Computed values

## KUCu2P2 (P-3m1)
PBE results
net moment per formula unit: 0.00 μB

## LuCoS (F-43m)
PBE results
total spin moment per formula unit: 0.00 μB

## Mg3Au2In4 (I4/mmm)
PBE results
total spin moment: 0.00 μB/formula unit

## alpha-SnO (P4/nmm)
optB86b-vdW results
total spin moment: 0.00 μB/formula unit

## K4P2O7 (P6_3/mmc)
r²SCAN results
magnetic moment: 0.00 μB/formula unit

## Zn2Sn2AsP3 (C2)
r2SCAN+rVV10 results
magnetic moment: 0.00 μB per formula unit

## Sr2B2O5 (P4/nbm)
r²SCAN results
magnetic moment: 0.00 μB/formula unit

## calcite-type TiBO3
AM05 results
net magnetic moment: 1.0 μB/formula unit

## 2H-VS2 (P6_3/mmc)
HSE06 results
remark: the magnetic order is undecided
total magnetic moment: 0.00 μB per formula unit

## MnCu6Fe2F18 (P321)
PBE+U results
remark: another spin order may be lower
magnetic moment per formula unit: 10.99 μB

## Ba7B30 (P4/mmm)
r²SCAN results
total spin moment: 0.00 μB per formula unit

## Ti6CoAl2 (P-62m)
r²SCAN results
total magnetic moment: 0.06 μB per formula unit